* rhombohedral In3Se4 (space group #166): r²SCAN+rVV10 NN In–Se separation 2.65 Å
* orthorhombic iron monostannide (space group #51): r2SCAN closest Fe–Fe contact distance 2.53 Å, NN Fe–Sn separation 2.63 Å
* trigonal LiCaBiF6 (space group #163): r2SCAN NN Li–F separation 2.06 Å, NN Ca–F separation 2.24 Å, NN Bi–F separation 2.28 Å
* orthorhombic BaAu2Ga (space group #62): r2SCAN NN Au–Ga separation 2.62 Å, NN Ba–Au separation 3.25 Å
* Mg6AgIn (space group P-6m2): r2SCAN NN Mg–Ag separation 3.02 Å, NN Mg–In separation 3.06 Å
* YNiGa6 (space group P4/mmm): r2SCAN closest Ga–Ga contact distance 2.37 Å, NN Ni–Ga separation 2.46 Å, NN Y–Ga separation 3.17 Å
* triclinic C18H16N2 (space group #2): r²SCAN+rVV10 NN C–H separation 1.08 Å, NN C–N separation 1.29 Å, closest C–C contact distance 1.38 Å
* monoclinic HgZr2I4 (space group #12): r²SCAN+rVV10 NN Zr–I separation 2.92 Å, NN Hg–I separation 3.73 Å